## potassium metaaluminate (KAlO₂) in C2
DFT-r2SCAN results
unit cell volume (Z = 4): 301.2 Å³